crystal; symmetry; case; theory; remark; result
C9H6CoN8O2; C2; -; r2SCAN+rVV10; -; net magnetic moment 0.00 μB per atom
Sr2MgZn2; P4/mbm; -; r2SCAN meta-GGA; -; "colour CIELAB (L*) 80; colour CIELAB (a*) 14; colour CIELAB (b*) 2; colour CIELAB (C*) 14"
Cl12CsNa3Sr4; Im-3; -; r2SCAN+rVV10; -; "electron density of states mass 0.43 m_e; effective density of conduction states at 300 K 7.1e+18 per cm³; distance to the next conduction band 1.13 eV; hole mass 8.0 m_e; hole density of states mass 12 m_e; effective density of valence states at 300 K 1.1e+21 per cm³"
Ba2SiTe4; P21/m; -; r2SCAN+rVV10; -; isochoric specific heat at 298 K 0.206 J/(g K)
ScFe6Ge6; P6/mmm; (20-21) surface; r2SCAN meta-GGA; -; surface energy 1.48 J/m²
Al7N8Sc; Cm; Mg_Sc center; HSE06 hybrid DFT; further charges may be stable; "zero phonon line (electron capture at charge 0) 4.48 eV; relaxation energy (electron capture at charge 0) 0.74 eV; mean phonon energy (electron capture at charge 0) 74 meV; lower bound on the Huang Rhys factor (electron capture at charge 0) 10.0; classical barrier to nonradiative capture (electron capture at charge 0) 4.72 eV; emission peak if radiative (electron capture at charge 0) 3.74 eV"
AgCa2Ge4Pt3; P-4m2; -; r2SCAN meta-GGA; -; resistivity times mean free path along worst axis 44.4 ×10⁻¹⁶ Ω m²
non-crystalline Ti0.37Hf0.32Al0.31O1.85; -; -; r2SCAN+rVV10; a learned potential made the glass; "harmonic heat capacity (500 K) 0.549 J/(g K); harmonic heat capacity (600 K) 0.571 J/(g K)"
Na4In3RuO8; R-3m; -; r2SCAN meta-GGA; -; "electrons per atom (filled shells, O 2p) 5.0; band centre from the valence band top (filled shells, O 2p) -3.96 eV"
Br4Gd4Re; P4/ncc; -; r2SCAN+rVV10 shifted to the HSE06 gap; -; "refractive index at 589 nm (across c) 3.36; refractive index at 589 nm (along c) 3.05"
BaCaAg2Sn2; Imm2; -0.75% biaxial strain in the (100) plane; HSE06 hybrid DFT; -; calculated band gap 0.00 eV
CoNiZnZr; F222; -1.5% biaxial strain in the (110) plane; r2SCAN meta-GGA; -; "lattice constant a 5.675 Å; lattice constant b 5.877 Å; lattice constant c 6.464 Å; density 8.450 g/cm³; mean distance to the nearest neighbour 2.604 Å; shortest distance from Co to its first shell of neighbours 2.604 Å"
Ag2Al5Ga5; C2/m; -; r2SCAN meta-GGA; -; "mean Bader charge (Ag) -0.91 e; mean Bader charge (Ga) -0.34 e; mean Bader charge (Al) 0.70 e"
IrNZr3; Cmcm; V_Zr^{0} center (15-fold site), 30-atom cell; r2SCAN meta-GGA; -; density of states within about 0.4 eV of the Fermi level 0.606 states/eV per atom
Cu2Ga2Sc; Immm; -; r2SCAN meta-GGA; -; "absorption of a small sphere in water (400 to 700 nm) 18 μm²/μm³; absorption of a small sphere in water (700 to 1350 nm) 5.5 μm²/μm³"
AlInMgTe4; I-4; H_i center, in the growth that favours it most; r2SCAN+rVV10 with HSE06 band edges; -; "formation energy with Fermi level at valence band top (charge +1) 0.62 eV; formation energy with Fermi level at valence band top (charge -1) 2.94 eV"